orthorhombic BaCa2Al2Ge2 [Immm, No. 71] was studied in DFT (r2SCAN), where its field gradient Vzz (Ba) equals -6.90 ×10²¹ V/m², its field gradient's asymmetry (Ba) equals 0.21, its quadrupole coupling size (Ba) equals 39.4 MHz, its highest NQR line (Ba) equals 19.8 MHz, its field gradient Vzz (Ca) equals -1.02 ×10²¹ V/m² and its field gradient's asymmetry (Ca) equals 0.45.
HoNi4Cd [F-43m] was studied in DFT (r2SCAN), where its field gradient Vzz (Ho) equals 0.00 ×10²¹ V/m², its field gradient Vzz (Ni) equals -1.75 ×10²¹ V/m², its field gradient's asymmetry (Ni) equals 0.00, its quadrupole coupling size (Ni) equals 6.84 MHz, its highest NQR line (Ni) equals 3.42 MHz and its field gradient Vzz (Cd) equals 0.00 ×10²¹ V/m².
Within DFT (r2SCAN), tetragonal Sr2Au3GaGe4 [P-4m2, No. 115] is found to have a field gradient Vzz (Sr) of 2.78 ×10²¹ V/m², a field gradient's asymmetry (Sr) of 0.44, a quadrupole coupling size (Sr) of 20.5 MHz, a highest NQR line (Sr) of 3.37 MHz, a field gradient Vzz (Ga) of -5.75 ×10²¹ V/m² and a field gradient's asymmetry (Ga) of 0.00.
monoclinic Ag2In2Ga [C2/m, No. 12] was studied in DFT (r2SCAN), where its field gradient Vzz (Ga) equals -8.01 ×10²¹ V/m², its field gradient's asymmetry (Ga) equals 0.79, its quadrupole coupling size (Ga) equals 33.1 MHz and its highest NQR line (Ga) equals 18.2 MHz.
Within r2SCAN+rVV10, monoclinic NaLiGe2Br6 [C2/c, No. 15] is found to have a field gradient Vzz (Na) of -0.28 ×10²¹ V/m², a field gradient's asymmetry (Na) of 0.08, a quadrupole coupling size (Na) of 0.709 MHz, a highest NQR line (Na) of 0.355 MHz, a field gradient Vzz (Li) of 0.052 ×10²¹ V/m² and a field gradient's asymmetry (Li) of 0.70.
Within DFT (r2SCAN), LiAg2GaF6 [P21/c] is found to have a field gradient Vzz (Li) of 0.012 ×10²¹ V/m², a field gradient's asymmetry (Li) of 0.67, a quadrupole coupling size (Li) of 0.011 MHz, a highest NQR line (Li) of 0.006 MHz, a field gradient Vzz (Ag) of -2.42 ×10²¹ V/m² and a field gradient's asymmetry (Ag) of 0.07.
YNi4Zn2 [I4/mmm] was studied in DFT (r2SCAN), where its field gradient Vzz (Zn) equals 0.07 ×10²¹ V/m², its field gradient's asymmetry (Zn) equals 0.00, its quadrupole coupling size (Zn) equals 0.204 MHz and its highest NQR line (Zn) equals 0.061 MHz.
Within DFT (r2SCAN), CuZnAl [Imm2] is found to have a field gradient Vzz (Cu) of -1.64 ×10²¹ V/m², a field gradient's asymmetry (Cu) of 0.72, a quadrupole coupling size (Cu) of 8.71 MHz, a highest NQR line (Cu) of 4.72 MHz, a field gradient Vzz (Zn) of -2.99 ×10²¹ V/m² and a field gradient's asymmetry (Zn) of 0.67.
Within DFT (r2SCAN), tetragonal Mg4Zn3In [P4/mmm, No. 123] is found to have a field gradient Vzz (Mg) of 0.09 ×10²¹ V/m², a field gradient's asymmetry (Mg) of 0.67, a quadrupole coupling size (Mg) of 0.441 MHz, a highest NQR line (Mg) of 0.123 MHz, a field gradient Vzz (In) of -0.44 ×10²¹ V/m² and a field gradient's asymmetry (In) of 0.00.
Within DFT (r2SCAN), orthorhombic ScTaRu [Cmcm, No. 63] is found to have a field gradient Vzz (Sc) of -1.49 ×10²¹ V/m², a field gradient's asymmetry (Sc) of 0.60, a quadrupole coupling size (Sc) of 7.94 MHz, a highest NQR line (Sc) of 1.64 MHz, a field gradient Vzz (Ta) of -12.9 ×10²¹ V/m² and a field gradient's asymmetry (Ta) of 0.16.
tetragonal BaMg2InGe [I4mm, No. 107] was studied in DFT (r2SCAN), where its field gradient Vzz (Ba) equals 5.00 ×10²¹ V/m², its field gradient's asymmetry (Ba) equals 0.00, its quadrupole coupling size (Ba) equals 28.5 MHz, its highest NQR line (Ba) equals 14.3 MHz, its field gradient Vzz (Mg) equals -0.64 ×10²¹ V/m² and its field gradient's asymmetry (Mg) equals 0.79.
Pd4Cu3Ga [I4/mmm] was studied in DFT (r2SCAN), where its field gradient Vzz (Pd) equals 2.62 ×10²¹ V/m², its field gradient's asymmetry (Pd) equals 0.61, its quadrupole coupling size (Pd) equals 41.7 MHz, its highest NQR line (Pd) equals 11.8 MHz, its field gradient Vzz (Ga) equals 0.26 ×10²¹ V/m² and its field gradient's asymmetry (Ga) equals 0.00.
trigonal Ba2YV2F11 [P32, No. 145] was studied in r2SCAN+U, where its field gradient Vzz (Y) equals -10.3 ×10²¹ V/m² and its field gradient's asymmetry (Y) equals 0.32.
Within DFT (r2SCAN), Li2PbSiSe3S [Cm] is found to have a field gradient Vzz (Si) of -0.35 ×10²¹ V/m², a field gradient's asymmetry (Si) of 0.08, a field gradient Vzz (S) of 10.3 ×10²¹ V/m², a field gradient's asymmetry (S) of 0.57, a quadrupole coupling size (S) of 17.2 MHz and a highest NQR line (S) of 9.06 MHz.
Within DFT (r2SCAN), monoclinic AsP2BrO8 [C2/m, No. 12] is found to have a field gradient Vzz (Br) of 170 ×10²¹ V/m², a field gradient's asymmetry (Br) of 0.01, a quadrupole coupling size (Br) of 1269 MHz and a highest NQR line (Br) of 635 MHz.
Within DFT (r2SCAN), monoclinic MgCd2O3 [Cc, No. 9] is found to have a field gradient Vzz (Mg) of -0.25 ×10²¹ V/m², a field gradient's asymmetry (Mg) of 0.28, a quadrupole coupling size (Mg) of 1.21 MHz and a highest NQR line (Mg) of 0.359 MHz.